Computed values

| compound | space group | method | net moment per formula unit [μB] |
|---|---|---|---|
| monoclinic Mo2ZrN4 | Cc, #9 | r2SCAN | 0.00 |